Calculated properties

At the r2SCAN level, Li<sub>3</sub>BaMnN<sub>3</sub> in R-3, no. 148 shows a mean Bader basin volume (Li) of 3.2 Å³, a mean Bader basin volume (Ba) of 23.3 Å³, a mean Bader basin volume (Mn) of 11.7 Å³ and a mean Bader basin volume (N) of 18.8 Å³.